HSE06+D3 run on bismuth diselenide [C2/m] finished: total magnetic moment = 0.00 μB per formula unit
r2SCAN run on Ge1 In1 [P-1] finished: total magnetic moment = 0.00 μB/formula unit
r2SCAN+rVV10 run on monogermane [I4_1/amd] finished: total magnetic moment per formula unit = 0.00 μB
PBEsol run on Co2 Cu4 Ni1 Pt1 [P3m1] (remark: another spin order may be lower) finished: net magnetic moment = 3.43 μB per formula unit
r2SCAN+U run on K5 Mo11 O31 [P2] (remark: the magnetic order is undecided) finished: net magnetic moment = 7.00 μB per formula unit
r2SCANh run on Cu2HgSnS4 [I-42m] finished: total spin moment = 0.00 μB/formula unit
SOGGA run on Co2 Fe1 Pt5 [Cmmm] (remark: another spin order may be lower) finished: total spin moment = 8.58 μB per formula unit
HSE06 run on Nb1 P2 S8 [P-4n2] finished: total magnetic moment per formula unit = 0.00 μB
RPBE run on B1 manganous oxide (remark: in its own antiferromagnetic order) finished: total spin moment = 0.00 μB per formula unit
r2SCAN+U run on Cr1 Fe3 O6 [R32] finished: total spin moment = 0.00 μB per formula unit
r2SCAN run on CrB-type niobium monoboride finished: magnetic moment = 0.00 μB/formula unit
LDA run on C38-type manganese aluminum germanide finished: total magnetic moment = 1.65 μB per formula unit
vdW-DF-C09 run on Bi2 Fe1 O6 Ti1 [R-3] (remark: another spin order may be lower) finished: magnetic moment = 4.03 μB per formula unit
HSE06 run on lithium magnesium nitride [F-43m] finished: magnetic moment = 0.00 μB per formula unit
vdW-DF3-opt2 run on 1T-TiS2 [P-3m1] finished: total magnetic moment per formula unit = 0.00 μB
r2SCAN run on inverse trirutile Mn2TeO6 [P4_2/mnm] (remark: other calculations of this phase find no net moment) finished: total magnetic moment = 8.00 μB per formula unit
r2SCAN+U+rVV10 run on Cs2MnFeCl6 [P-3m1] finished: total spin moment per formula unit = 0.00 μB
r2SCAN+U run on beta-mercury(II) chromate finished: net moment per formula unit = 0.00 μB
r2SCAN+rVV10 run on Ba1 P2 Si1 [C2/c] finished: magnetic moment = 0.00 μB per formula unit
LDA run on LaNdB8C4 [I4/mmm] (remark: not the ground state) finished: net moment = 3.26 μB/formula unit
PBEsol run on Co3 Fe8 Ni3 Pt2 [Amm2] (remark: another spin order may be lower) finished: magnetic moment = 28.10 μB per formula unit
r2SCAN+U run on Li3FeO4 [P2/c] finished: magnetic moment = 0.00 μB/formula unit
TASK run on Fe4 Mo1 [I4/mmm] (remark: doubtful) finished: total magnetic moment = 10.03 μB per formula unit
r2SCAN+U run on Cl6 Cs1 H1 Pu1 [P1] finished: total magnetic moment = 4.00 μB per formula unit